First-principles data

With r2SCAN+U+rVV10, we obtain for AgCl5V [C2/c] a unit cell volume of 810.9 Å³, a number of atoms in the cell of 28 and a volume per atom of 28.96 Å³. Calculations on O4SeTe [Cc] with r2SCAN+rVV10 yield a unit cell volume (Z = 4) of 362.6 Å³. With PET-OMAD-S (machine-learned potential), we obtain for ordered CdSnAs1.5Sb0.5 [C2] a unit cell volume of 471.1 Å³ and a number of atoms in the cell of 16. Calculations on SbGa3Al2N6 [P3m1] with PBEsol yield a cell volume V (12 atoms) of 143.1 Å³ and a volume per atom of 11.93 Å³. Calculations on Ba2NSbZn [P4/mmm] with MS0 yield a unit-cell volume of 142.9 Å³ and a number of formula units Z of 1. With PBE, we obtain for Sm3GeNiS7 [P63] a volume of the unit cell of 510.2 Å³, a number of atoms in the cell of 24 and a volume per atom of 21.26 Å³. With PBEsol+D3(BJ), we obtain for Ag2ClI [I-42d] (remark: doubtful: it relaxed to a cell whose proportions differ from the given one's by over 8%) a unit cell volume of 458.3 Å³ and a number of formula units Z of 4. Calculations on MgZrAuZn [F-43m] with PBEsol+SOC yield a unit-cell volume (Z = 4) of 282.9 Å³. With r2SCAN, we obtain for AlO4YYb [I4mm] a unit-cell volume (14 atoms) of 157.2 Å³. With r2SCAN, we obtain for Gd2Pd5Pt [P4/mmm] a unit cell volume of 139.4 Å³ and a number of atoms in the cell of 8. With PET-OMat-S (machine-learned potential), we obtain for MgO4V2 [R3m] (remark: not the ground state) a volume of the unit cell (hexagonal axes) of 471.8 Å³ and a number of formula units Z of 6. Calculations on ordered PdGeSe0.75S0.25 [P1] with PET-OMat-S (machine-learned potential) yield a unit cell volume of 225.6 Å³ and a number of atoms in the cell of 12. With r2SCAN, we obtain for BiCsI6InRb [F-43m] a volume of the conventional unit cell of 1980 Å³ and a number of formula units Z of 4. With PET-OMat-S (machine-learned potential), we obtain for CK [Immm] a cell volume V of 214.9 Å³ and a number of atoms in the cell of 8. Calculations on IrO8Ru3 [R-3] with PBEsol yield a unit cell volume (hexagonal axes) of 338.0 Å³, a number of formula units Z of 3 and a volume per atom of 9.389 Å³. Calculations on InPd3 [Pm-3m] with WC yield a unit cell volume (Z = 1) of 63.46 Å³. With r2SCAN+U, we obtain for CrFO4S [C2/c] a unit cell volume (28 atoms) of 320.6 Å³. Calculations on Te2Ti3 [I4/mmm] with r2SCAN yield a cell volume V (Z = 2) of 228.8 Å³ and a volume per atom of 22.88 Å³. With r2SCAN, we obtain for GaN4Sc3 [P4/mmm] a volume of the unit cell of 87.70 Å³ and a number of formula units Z of 1. Calculations on BaF2O2Zr [R3m] with PBE yield a unit-cell volume (hexagonal axes, Z = 3) of 269.7 Å³. With HSE06, we obtain for CuLi3Se4Si [P-43m] a conventional cell volume (9 atoms) of 179.2 Å³. With r2SCAN+D3(BJ), we obtain for ScTe3 [Cmcm] a cell volume (16 atoms) of 446.1 Å³. Calculations on B53Y27Zn [P-6m2] with r2SCAN yield a unit-cell volume of 995.5 Å³ and a number of formula units Z of 1. With r2SCAN, we obtain for Ge4In2Ir4La [I-42m] a unit cell volume (22 atoms) of 422.2 Å³ and a volume per atom of 19.19 Å³.